Calculated properties

At the WC level, VMoGeSi3 (Amm2) shows a unit-cell volume of 161.7 Å³ and a number of atoms in the cell of 12.

At the LDA level, In2AlGa2Sb5 (R3m) shows a volume of the unit cell (hexagonal axes) of 909.9 Å³ and a number of formula units Z of 3.

According to SevenNet-0 (machine-learned potential), Nb has a unit-cell volume (2 atoms) of 36.58 Å³.

At the AM05 level, BiSr2Cl (R-3m) shows a cell volume V (hexagonal axes) of 416.2 Å³ and a number of atoms in the cell of 12.